First-principles data

titanium molybdenum aluminum nitride TiMo2AlN4 (P3m1, No. 156)
functional: PBEsol
elastic constant C33: 450.1 GPa
elastic constant C44: 57.75 GPa
Poisson's ratio (Hill average): 0.391
longitudinal speed of sound in a polycrystal: 7.329 km/s
transverse speed of sound in a polycrystal: 3.097 km/s
elastic Debye temperature: 462.4 K

Cd1 P1 Sb1 (Pna2_1, No. 33)
functional: r2SCAN+rVV10
density: 5.12 g/cm³
energy above competing phases: 90 meV/atom
cohesive energy: 2.58 eV/atom

NpAsS (P4/nmm), +1.5% biaxial strain in the (001) plane
functional: HSE06
theoretical band gap: 0.00 eV

Ba-Ag-In compound Ba3Ag4In4 (C2/m, No. 12)
functional: r2SCAN
reflectance (450 nm): 38 %
reflectance (550 nm): 57 %
reflectance (633 nm): 62 %
reflectance (650 nm): 63 %

Cd5 F5 H6 O7 Tl1 (Pm, No. 6), (101) surface plane
functional: r2SCAN+rVV10
surface energy: 0.79 J/m2

Sr3PN (Pm-3m)
functional: r2SCAN+rVV10
bulk modulus: 55 GPa

copper nickel vanadium oxide CuNiVO4 (Cmcm, No. 63), (010) surface plane, slab: large
functional: the study of adsorption in HSE06+D4 (starting from r2SCAN+rVV10's structures)
adsorption energy of CO by HSE06+D4: -0.77 eV

Bi1 In6 Sb2 Se1 Te2 (C2/m, No. 12)
functional: GAM
density of states within about 0.4 eV of the Fermi level: 0.486 states/eV per atom

LuScSe2 (P-3m1), 4 + 4 superlattice
functional: r2SCAN
remark: doubtful: the k-mesh, or the interpolation on it, may be too coarse
density of states within about 0.4 eV of the Fermi level: 0.422 states/eV per atom

bismuth zinc fluoride Bi2ZnF8 (C2/m, No. 12)
functional: r2SCAN
elastic constant (C46): 12.1 GPa

fergusonite YNbO4 (C2/c)
functional: r2SCAN
gap slope with pressure: -5.6 meV/GPa
theoretical gap slope with log volume: 0.82 eV
hydrostatic bulk modulus: 148 GPa

C22H24O4S2 (P-1, No. 2)
functional: r2SCAN+rVV10
electron density of states mass: 4.7 m_e
effective density of conduction states at 300 K: 2.6e+20 per cm³
distance to the next conduction band: 0.24 eV
hole mass: 4.4 m_e
hole density of states mass: 4.9 m_e
effective density of valence states at 300 K: 2.7e+20 per cm³

As1 O4 Tl3 (P6_3, No. 173)
functional: r2SCAN
mean on site force constant (Tl): 52 N/m
mean on site force constant (As): 740 N/m
mean on site force constant (O): 214 N/m

praseodymium rhodium phosphide PrRh6P4 (P-6, No. 174)
functional: r2SCAN, for the best-conducting or the mean polarisation
remark: above a zero of ε1 at 0.86 eV that is too damped to count
energy of the lowest plasmon for the best-conducting or the mean polarisation: 18.82 eV

Ce-Ni compound CeNi (Cmcm, No. 63), [010] axis strained uniaxially by +1%
functional: WC
theoretical band gap: 0.00 eV
lab value: unstrained CeNi (Cmcm): band gap = 0 eV (a metal, no gap)

Ba4SrAg (P21/m)
functional: r2SCAN
plasma frequency: 1.20 eV
rms Fermi velocity: 2.02 ×10⁵ m/s
resistivity times mean free path: 76.9 ×10⁻¹⁶ Ω m²
lowest plasma frequency: 1.13 eV
highest plasma frequency: 1.28 eV
resistivity times mean free path along best axis: 73.5 ×10⁻¹⁶ Ω m²

Nb-W-Mo compound Nb3W2Mo4 (P-3m1, No. 164)
functional: MACE-MPA-0 (machine-learned potential)
remark: without LO-TO splitting
highest zone-center phonon frequency: 253 cm-1

P6322 Ni3N(0001) on P-3m1 SrMg2Sb2(0001)
functional: r2SCAN+rVV10
shortest distance across: 2.53 Å
interface dipole: 2.01 eV

CuInSnS4 thiospinel (Imma, No. 74), CB electrons
functional: HSE06 with spin–orbit coupling
highest power factor over relaxation time (300 K): 5.2 ×10¹⁰ W/(m K² s)
highest power factor over relaxation time (600 K): 14 ×10¹⁰ W/(m K² s)
highest power factor over relaxation time (900 K): 26 ×10¹⁰ W/(m K² s)

calcium magnesium tungsten nitride CaMg2WN4 (Pmn2_1, No. 31)
functional: r2SCAN
rms displacement at 298 K (Ca, a): 0.076 Å
rms displacement at 298 K (Ca, b): 0.089 Å
rms displacement at 298 K (Ca, c): 0.092 Å
rms displacement at 298 K (Mg, a): 0.077 Å
rms displacement at 298 K (Mg, b): 0.077 Å
rms displacement at 298 K (Mg, c): 0.084 Å

lithium scandium tin oxide LiScSn2O6 (R3, No. 146), [0001] axis strained uniaxially by +2.4%
functional: PET-OMat-S (machine-learned potential)
remark: without LO-TO splitting
highest zone-center phonon frequency: 634 cm-1

Mg-Rh-Zn compound Mg6RhZn (I4/mmm, No. 139)
functional: r2SCAN
colour CIELAB (L*): 88
colour CIELAB (a*): -2
colour CIELAB (b*): 0.00
colour CIELAB (C*): 2

3R-Lu2CCl2
functional: HSE06+D3(BJ)
remark: without LO-TO splitting
highest zone-center phonon frequency: 572 cm-1

lanthanum gold nitride La6Au2N (P2_1/c, No. 14)
functional: r2SCAN
formation energy: -0.76 eV/atom